Calculated properties

Task: estimate the HSE result for Cu<sub>9</sub>O<sub>2</sub>(PO<sub>4</sub>)<sub>4</sub>(OH)<sub>2</sub>(01-1) (#2) (top layer O, then Cu, from the bulk band edges).
Answer: E<sub>vac</sub> − E<sub>CBM</sub> 3.88 eV

Q: What does r²SCAN give for CsNaBr<sub>2</sub> (#129) (on the lattice of CsAgBr2) (remark: doubtful)?
A: The hole conductivity effective mass (directional harmonic mean) is 1.251 m₀.

Task: estimate the r²SCAN+rVV10 result for AgAuBr<sub>2</sub> (#12).
Answer: number of 4d electrons per silver atom in filled states 9.9, mean energy of the filled silver 4d states measured from the valence band edge -2.93 eV, number of 5d electrons per gold atom in filled states 9.6, mean energy of the filled gold 5d states measured from the valence band edge -3.21 eV, number of 4p electrons per bromine atom in filled states 5.4 and mean energy of the filled bromine 4p states measured from the valence band edge -2.71 eV

Q: What does r²SCAN give for LaPO4 (P21/c)?
A: The ε<sub>s</sub> is 12.0.
As measured, it has a static permittivity of 11.1 (ceramic, at microwave frequency).

Task: estimate the r²SCAN+rVV10 with HSE06 band edges result for R-3m RbDyS2(10-14) on Pm-3m BaSnO3(110) (remark: 4f levels left out).
Answer: band offset VBM(film) − VBM(substrate) 2.29 eV and band offset CBM(film) − CBM(substrate) 2.85 eV

Task: estimate the r²SCAN result for Ta<sub>2</sub>RuAu (#25).
Answer: crystallographic density D<sub>x</sub> 16.43 g/cm³, energy relative to competing phases 83 meV/atom, cohesive energy E<sub>c</sub> 6.61 eV/atom and density of states at the Fermi level 0.74 per eV per atom

Task: estimate the r²SCAN+rVV10 result for C8H2I3NO4Pb (P31).
Answer: number of 6s electrons per lead atom in filled states 1.9, mean energy of the filled lead 6s states measured from the valence band edge -6.17 eV, number of 6p electrons per lead atom in filled states 0.9, mean energy of the filled lead 6p states measured from the valence band edge -4.22 eV, number of 2p electrons per carbon atom in filled states 2.3 and mean energy of the filled carbon 2p states measured from the valence band edge -5.61 eV

Q: What does r²SCAN give for Sr2Pd2In3 (C2/m)?
A: The maximum ρλ over the transport axes is 31.8 ×10⁻¹⁶ Ω m².

Task: estimate the HSE result for the N<sub>O</sub> defect in C<sub>19</sub>H<sub>13</sub>BrO<sub>3</sub>S (#2) (site 2i at 0.28 0.72 0.01).
Answer: charge-state transition level (0/−) referenced to the VBM 1.50 eV and charge-state transition level (0/−) under the CBM 2.02 eV

Q: What does r²SCAN give for Sc<sub>7</sub>Au<sub>2</sub>Te<sub>2</sub> (#44)?
A: The ε<sub>2</sub> at 3 eV excluding the intraband (Drude) term is 9.9 and the ε<sub>2</sub> at 5 eV excluding the intraband (Drude) term is 6.7.

Task: estimate the r²SCAN result for GeNb<sub>2</sub>O<sub>6</sub> (#146).
Answer: Kurtz–Perry effective second-harmonic generation coefficient d<sub>KP</sub> 3.89 pm/V, d<sub>max</sub> for E(2ω) ∥ E(ω) 5.91 pm/V and nonlinear optical Miller delta δ<sub>M</sub> 0.052 pm/V

Task: estimate the r²SCAN result for Ca<sub>2</sub>MgNi<sub>9</sub> (#166).
Answer: site-resolved magnetic moment (Ca) -0.05 μB

Task: estimate the r²SCAN result for Ba<sub>3</sub>Lu<sub>2</sub>Zn<sub>5</sub>O<sub>11</sub> (#216).
Answer: E<sub>hull</sub> 0.0 meV/atom, cohesive energy E<sub>c</sub> 5.07 eV/atom and crystallographic density D<sub>x</sub> 6.90 g/cm³

Task: estimate the HSE result for Sc2Ge2O7 (Fd-3m).
Answer: computed band gap 5.61 eV

Task: estimate the r²SCAN result for Zr<sub>6</sub>Ta<sub>2</sub>O<sub>17</sub>(811) (#46).
Answer: γ<sub>surf</sub> 1.34 J m⁻²

Q: What does PET-MAD-S 1.6+D3(BJ) (machine-learned potential) give for Bi4Sb2Se3 (P-3m1)?
A: The Hill shear modulus is 21.84 GPa, the Hill-averaged Young's modulus is 56.43 GPa, the second-order elastic constant C<sub>11</sub> is 88.27 GPa, the second-order elastic constant C<sub>12</sub> is 32.62 GPa, the second-order elastic constant C<sub>13</sub> is 34.52 GPa and the second-order elastic constant C<sub>33</sub> is 47.00 GPa.